Computed values

crystal, space group, method, result
Ba2MgO6Rh, #225, r2SCAN + SOC, local orbital moment on O for spin quantisation along the c axis 0.005 Bohr magnetons
CoGa2NiRh4, #123, r2SCAN + SOC, local orbital moment on Co for spin quantisation along the c axis 0.098 Bohr magnetons; local orbital moment on Ni for spin quantisation along the c axis 0.079 Bohr magnetons; orbital moment of Co for a-axis magnetisation 0.100 Bohr magnetons; orbital moment of Ni for a-axis magnetisation 0.085 Bohr magnetons
PdPt9V2, #123, r2SCAN + SOC, local orbital moment on V for spin quantisation along the c axis 0.066 Bohr magnetons; orbital moment of V for a-axis magnetisation 0.065 Bohr magnetons
CoNi4Zr, #216, r2SCAN + SOC, orbital moment of Zr for a-axis magnetisation -0.002 Bohr magnetons; orbital moment of Co for a-axis magnetisation 0.073 Bohr magnetons; orbital moment of Ni for a-axis magnetisation 0.016 Bohr magnetons
Cl6CuFeRb2, #225, r2SCAN + SOC, local orbital moment on Cu for spin quantisation along the c axis 0.007 Bohr magnetons; orbital moment of Cu for a-axis magnetisation 0.001 Bohr magnetons
BiFeO6Sr2, #225, r2SCAN + SOC, orbital moment of Fe for a-axis magnetisation 0.013 Bohr magnetons
CrCoNi2, I-4m2, r2SCAN + SOC, local orbital moment on Co for spin quantisation along the c axis 0.075 Bohr magnetons; orbital moment of Co for a-axis magnetisation 0.062 Bohr magnetons
Sb2VZr5, #140, r2SCAN + SOC, local orbital moment on V for spin quantisation along the c axis -0.030 Bohr magnetons; orbital moment of V for a-axis magnetisation -0.022 Bohr magnetons
Co2Ir2TaZn2Zr, #115, r2SCAN + SOC, orbital moment of Co for a-axis magnetisation 0.046 Bohr magnetons
CoCu2Ni, #160, r2SCAN + SOC, local orbital moment on Co for spin quantisation along the c axis 0.073 Bohr magnetons; local orbital moment on Ni for spin quantisation along the c axis 0.045 Bohr magnetons; orbital moment of Co for a-axis magnetisation 0.075 Bohr magnetons; orbital moment of Ni for a-axis magnetisation 0.039 Bohr magnetons
ZnCr2F12, P-1, r2SCAN + SOC, m_orb(Cr) for M ∥ [1 0.21 −0.11] -0.009 Bohr magnetons; m_orb(Cr) for M ∥ [0.69 0.96 1] -0.032 Bohr magnetons
Ag2AlBaF8, #2, r2SCAN + SOC, m_orb(Ag) for M ∥ [0.26 1 −0.83] 0.023 Bohr magnetons; m_orb(Ag) for M ∥ [−0.03 1 0.56] 0.068 Bohr magnetons